PBEsol+SOC predicts that tetragonal Ti<sub>2</sub>Pd<sub>4</sub>Ni<sub>2</sub>B (space group I4/mmm, #139) (remark: another spin order may be lower) has a total magnetic moment of 2.40 μB/formula unit.

r2SCAN predicts that Ca2Pd6Ge (space group Fm-3m) has a total spin moment of 0.00 μB per formula unit.

r2SCAN gives cubic Mn<sub>2</sub>Ir (space group Fd-3m, #227) (remark: another spin order may be lower) a net magnetic moment of 2.53 μB/formula unit.

PBEsol gives hexagonal BaFe<sub>4</sub>O<sub>7</sub> (space group P6<sub>3</sub>/m, #176) (remark: not the ground state) a net magnetic moment of 11.95 μB per formula unit.

SOGGA predicts that MnFe4Ni15 (space group P4/mmm) has a net magnetisation per formula unit of 24.21 μ_B.

r2SCAN+rVV10 gives monoclinic LiCrGeTe<sub>3</sub> (space group P2<sub>1</sub>/m, #11) a magnetic moment of 0.00 μB/formula unit.

r2SCAN predicts that orthorhombic CrRuP (space group Pnma, #62) has a magnetic moment of 0.00 μB/formula unit.

PBE gives monoclinic CuCr<sub>2</sub>S<sub>4</sub> (copper thiochromite) (space group P2<sub>1</sub>/m, #11) a total spin moment per formula unit of 5.00 μB.

r2SCAN+U predicts that trigonal Ba<sub>2</sub>FeIrO<sub>6</sub> (space group P-3m1, #164) has a total magnetic moment of 0.78 μB/formula unit.

r2SCAN predicts that monoclinic Ra<sub>4</sub>SrUO<sub>8</sub> (space group C2/m, #12) has a net magnetic moment of 0.00 μB/formula unit.

r2SCAN+rVV10 gives rhombohedral Pd<sub>3</sub>Ag<sub>5</sub> (space group R-3m, #166) a magnetic moment per formula unit of 0.00 μB.

r2SCAN+rVV10 gives Mg3(BO3)(OH)2F (space group P21/m) a magnetic moment of 0.00 μB per formula unit.

r2SCAN predicts that monoclinic VPO<sub>5</sub> (vanadium oxyphosphate) (space group P2<sub>1</sub>/m, #11) has a magnetic moment of 0.00 μB/formula unit.

r2SCAN+U gives monoclinic U<sub>2</sub>(PO<sub>4</sub>)<sub>3</sub> (space group Cc, #9) a magnetic moment of 3.00 μB per formula unit.

rev-vdW-DF2 predicts that rhombohedral MnPSe<sub>3</sub> (manganese selenophosphate) (space group R-3, #148) (remark: not the ground state) has a total magnetic moment per formula unit of 4.53 μB.

r2SCAN predicts that hexagonal KCaGa<sub>2</sub>Sn<sub>2</sub> (space group P6<sub>3</sub>/mmc, #194) has a net magnetic moment of 0.00 μB per formula unit.

r2SCAN predicts that monoclinic SmMn<sub>2</sub>Ge<sub>2</sub> (space group P2<sub>1</sub>/m, #11) (remark: 4f moments left out) has a total magnetic moment of 0.00 μB per formula unit.

PBEsol gives ScBi2RuO6 (space group R3) (remark: another spin order may be lower) a magnetic moment of 1.0 μB per formula unit.

r2SCAN+rVV10 gives orthorhombic Ba<sub>2</sub>MoO<sub>5</sub> (space group Pnma, #62) a net magnetic moment of 0.00 μB/formula unit.

r2SCAN gives monoclinic Ca<sub>5</sub>Nb<sub>3</sub>O<sub>12</sub> (space group P2<sub>1</sub>/c, #14) a magnetic moment per formula unit of 0.00 μB.

r2SCAN+rVV10 predicts that trigonal In<sub>36</sub>RhTe<sub>17</sub>Se<sub>18</sub> (space group P3m1, #156) has a magnetic moment per formula unit of 0.00 μB.

r2SCAN gives MgZnSi<sub>2</sub>O<sub>6</sub> orthopyroxene a total magnetic moment of 0.00 μB per formula unit.

r2SCAN predicts that rhombohedral La<sub>3</sub>Y<sub>2</sub>Hf<sub>5</sub>N<sub>10</sub> (space group R3m, #160) has a magnetic moment of 0.00 μB per formula unit.

HSE06 gives manganese aluminum oxide spinel a total spin moment of 0.00 μB/formula unit.

r2SCAN gives orthorhombic BaCoP (space group Cmce, #64) a magnetic moment of 0.00 μB per formula unit.

PBEsol gives orthorhombic MnBi<sub>2</sub> (space group Pnnm, #58) (remark: not the ground state) a total spin moment per formula unit of 2.75 μB.

r2SCAN predicts that LiAgF4 (space group Pbam) has a net moment of 0.00 μB/formula unit.

r2SCAN+U predicts that monoclinic Sr<sub>5</sub>Mn<sub>3</sub>As<sub>2</sub>F<sub>10</sub> (space group Cm, #8) (remark: the magnetic order is undecided) has a net moment of 5.0 μB/formula unit.

r2SCAN+rVV10 predicts that Li2ZnSiS4 (space group Pmn21) has a magnetic moment of 0.00 μB per formula unit.

r2SCAN gives Ta3AgSi (space group P21/m) a net moment per formula unit of 0.00 μB.

revPBE+D3 gives tetragonal Na<sub>2</sub>MnGe<sub>2</sub>Se<sub>6</sub> (space group I4/mcm, #140) (remark: D3 may have made this false; in its own antiferromagnetic order) a magnetic moment of 0.00 μB per formula unit.

r2SCAN predicts that fluorite CdF2 (space group Fm-3m) has a net magnetic moment of 0.00 μB/formula unit.